tetragonal SnMnAg₂Se₄ (I4̄2m) was studied in r2SCAN, where its lowest optical phonon at the zone centre (negative if imaginary) equals 33.00 cm⁻¹.
triclinic Al₆Ni₂O₁₁ (P1) was studied in r2SCAN+U, where its bulk modulus equals 216 GPa.
Within r2SCAN, dolomite-type barium titanium borate is found to have a shear modulus of 47 GPa and a Young's modulus of 124 GPa.
Within r2SCAN+U+rVV10, monoclinic Fe₂LiCl₆ (C2) is found to have an electrons per atom (filled shells, Fe 3d) of 6.0, a band centre from the valence band top (filled shells, Fe 3d) of -4.83 eV, an electrons per atom (filled shells, Cl 3p) of 5.6 and a band centre from the valence band top (filled shells, Cl 3p) of -2.58 eV.